When Pd5Cu4Ga (P4/mmm) is calculated with r²SCAN, the plasma frequency is 5.12 eV, the rms band velocity at the Fermi level is 7.50 ×10⁵ m/s, the ρ·λ is 14.8 ×10⁻¹⁶ Ω m², the smallest intraband plasma frequency is 4.79 eV, the maximum plasma energy ħω_p is 5.27 eV and the ρλ along the most favorable axis is 13.4 ×10⁻¹⁶ Ω m².
When orthorhombic Ti2Zn3In3 (Pmmm, #47) is calculated with r²SCAN, the plasma frequency is 4.47 eV, the rms band velocity at the Fermi level is 6.20 ×10⁵ m/s, the ρ·λ is 16.5 ×10⁻¹⁶ Ω m², the smallest intraband plasma frequency is 4.27 eV, the maximum plasma energy ħω_p is 4.61 eV and the ρλ along the most favorable axis is 14.8 ×10⁻¹⁶ Ω m².
We ran r2SCAN+rVV10 on orthorhombic Cs2BaZnBi2 (Pmc21, #26) and found that its plasma frequency is 0.42 eV, its rms band velocity at the Fermi level is 3.33 ×10⁵ m/s, its smallest intraband plasma frequency is 0.27 eV, its maximum plasma energy ħω_p is 0.61 eV and its ρλ along the most favorable axis is 527 ×10⁻¹⁶ Ω m².
We ran r²SCAN on tetragonal ZrInGa2 (P4/mmm, #123) and found that its plasma frequency is 6.65 eV, its rms band velocity at the Fermi level is 8.95 ×10⁵ m/s, its ρ·λ is 10.7 ×10⁻¹⁶ Ω m², its smallest intraband plasma frequency is 6.29 eV, its maximum plasma energy ħω_p is 6.82 eV and its ρλ along the most favorable axis is 10.1 ×10⁻¹⁶ Ω m².
We ran r²SCAN on CeCoOs (Imma) and found that its plasma frequency is 3.03 eV, its rms band velocity at the Fermi level is 2.35 ×10⁵ m/s, its ρ·λ is 14.3 ×10⁻¹⁶ Ω m², its smallest intraband plasma frequency is 2.33 eV, its maximum plasma energy ħω_p is 3.92 eV and its ρλ along the most favorable axis is 9.77 ×10⁻¹⁶ Ω m².
When GeSb4Te4 (P-3m1) is calculated with r2SCAN+rVV10, the plasma frequency is 0.64 eV, the rms band velocity at the Fermi level is 4.36 ×10⁵ m/s, the ρ·λ is 568 ×10⁻¹⁶ Ω m², the smallest intraband plasma frequency is 0.35 eV, the maximum plasma energy ħω_p is 0.75 eV and the ρλ along the most favorable axis is 427 ×10⁻¹⁶ Ω m².
We ran r²SCAN on Zr2TiSi2 (P4/mbm) and found that its plasma frequency is 2.04 eV, its rms band velocity at the Fermi level is 2.81 ×10⁵ m/s, its ρ·λ is 35.7 ×10⁻¹⁶ Ω m², its smallest intraband plasma frequency is 1.88 eV, its maximum plasma energy ħω_p is 2.12 eV and its ρλ along the most favorable axis is 33.8 ×10⁻¹⁶ Ω m².
When NiAuO2 (P63/mmc) is calculated with r2SCAN+U, the plasma frequency is 4.11 eV, the rms band velocity at the Fermi level is 3.80 ×10⁵ m/s, the ρ·λ is 12.6 ×10⁻¹⁶ Ω m², the smallest intraband plasma frequency is 3.74 eV, the maximum plasma energy ħω_p is 4.28 eV and the ρλ along the most favorable axis is 12.0 ×10⁻¹⁶ Ω m².